DFT results

| Crystal | Space group | Functional | Result |
|---|---|---|---|
| TiFe4Au | F-43m | MACE-MPA-0 (machine-learned potential) | unit cell volume (24 atoms) 319.9 Å³ |
| Ac2S2Te | P-3m1 | r²SCAN | unit cell volume (Z = 1) 168.0 Å³ |
| β1-NiZn | P4/mmm | r2SCAN+rVV10 | unit cell volume (2 atoms) 22.86 Å³ |
| Ca2LaAlO | P4/mmm | r²SCAN | unit cell volume (5 atoms) 118.0 Å³; volume per atom 23.61 Å³ |
| TiPt3Ag2 | Cmmm | HSE06 | unit cell volume (Z = 2) 189.5 Å³; volume per atom 15.79 Å³ |
| HfZrTi2O8 | I-4 | SevenNet-0 (machine-learned potential) | unit cell volume (24 atoms) 261.2 Å³ |
| BaCoIrO6 | P312 | r²SCAN | unit cell volume 125.9 Å³; number of formula units Z 1 |
| CdHg4Zn3S8 | R3m | r²SCAN | unit cell volume (hexagonal axes) 1123 Å³; number of formula units Z 3; volume per atom 23.39 Å³ |
| Rh2Cu3 | R-3m | PET-OMat-S (machine-learned potential) | unit cell volume (hexagonal axes, Z = 3) 194.1 Å³ |
| Ni3Sb | I4/mmm | GGA-PBEsol | unit cell volume (Z = 4) 199.2 Å³ |
| Sc4AlN5 | C2/m | GGA-PBE | unit cell volume 219.4 Å³; number of formula units Z 2; volume per atom 10.97 Å³ |
| NaCaBeSi2O6F | P2_12_12_1 | r²SCAN | unit cell volume 542.9 Å³; number of formula units Z 4 |